First-principles data

Rb3Y2CrSe6 (No. 12) by r2SCAN+rVV10 -> formation energy -1.7 eV atom⁻¹
C10H10BrNS (P-1) by r2SCAN+rVV10 -> energy offset between the first and second valence bands 0.00 eV
La2CuO4 (No. 64), -1.5% biaxial strain parallel to (001) by SevenNet-l3i5 (machine-learned potential) -> strain energy Es 3.483 meV per atom, average in-plane stress (σxx + σyy)/2 (tensile > 0) -2.680 GPa
Ti2NiAs (No. 11) by r2SCAN meta-GGA -> electron occupation of the 3d subshell per titanium atom 3.0, centre of gravity of the occupied Ti 3d states with respect to the Fermi energy -1.89 eV, electron occupation of the 3d subshell per nickel atom 8.8, centre of gravity of the occupied Ni 3d states with respect to the Fermi energy -2.58 eV, electron occupation of the 4s subshell per arsenic atom 1.6, centre of gravity of the occupied As 4s states with respect to the Fermi energy -12.33 eV